Calculated properties

Compound  Symmetry  Method  Result
Pd6CeO8  Fm-3m  r2SCAN  unit cell volume (60 atoms) 896.4 Å³
GeMoCSn  R3m  LDA  unit cell volume (hexagonal axes) 206.4 Å³; number of formula units Z 3; volume per atom 17.20 Å³
Zn2Cu6N  Fm-3m  PET-OMat-S (machine-learned potential)  unit cell volume (Z = 4) 432.3 Å³
xenotime YPO4  I4_1/amd  PBE  unit cell volume 293.8 Å³; number of formula units Z 4
AgKC2  P4/mmm  HSE06  unit cell volume (Z = 1) 98.96 Å³
Cu2Y7Te2  Imm2  r2SCAN  unit cell volume 600.4 Å³; number of atoms in the cell 22
C3H3P7S3  P-1  r2SCAN+D3(BJ)  unit cell volume 526.8 Å³; number of formula units Z 2; volume per atom 16.46 Å³
Pt5PdCo2  I4/mmm  MACE-MPA-0 (machine-learned potential)  unit cell volume 234.4 Å³; number of formula units Z 2